Gd$_3$(BO$_3$)$_2$F$_3$ (space group C2/c) by r2SCAN => θ$_{CW}$ -0.38 K
ZnNiOS (space group P6$_3$mc) by r2SCAN => θ$_{CW}$ -152 K
Sr$_3$MgTc$_2$O$_9$ (space group P$\bar{3}$m1) by r2SCAN => θ$_{CW}$ -323 K
Sr$_2$Bi$_2$Ti$_2$OF$_2$ (space group I4/mmm) by r2SCAN (remark: With all its spins parallel, the crystal lies 34 meV per spin above this order in r2SCAN, which is far more than in the model. So its spins don't follow the model, and none of these values can be relied on) => θ$_{CW}$ 96 K
V$_4$MnRu$_3$ (space group P4/mmm) by r2SCAN => θ$_{CW}$ -2580 K, energy width of the spin-wave spectrum 749 meV
Ca$_4$Ti$_4$O$_{11}$ (space group Pm) by r2SCAN => θ$_{CW}$ -56 K
PdP$_3$O$_9$ (space group P$\bar{1}$) by r2SCAN => θ$_{CW}$ 2.5 K
SrCaMnTiO$_6$ (space group P2$_1$) by r²SCAN+U => θ$_{CW}$ -87 K